DFT results

crystal; symmetry; method; width of the energy range where the principal components of Re ε differ in sign [eV]; mean interband ε″ (800–2500 nm)
Ca2RuCu3Ga4; P-4m2; r²SCAN; 0.00; 42